DFT results

Ti$_{19}$Zr$_{11.8}$Al$_3$O$_{66.2}$ glass / r2SCAN+rVV10 (remark: a learned potential made the glass) / harmonic vibrational heat capacity per unit mass at 500 K: 0.700 J/g·K / harmonic vibrational heat capacity per unit mass at 600 K: 0.727 J/g·K